Calculated properties

[r2SCAN] lanthanum scandium palladium silicide (LaScPd₂Si₂) (P3̄m1): formation energy = -1.01 eV/atom
[r2SCAN] Cu₂AuGaSe₂S₂ (Fmm2), superlattice period 1 + 1: formation energy = -0.35 eV/atom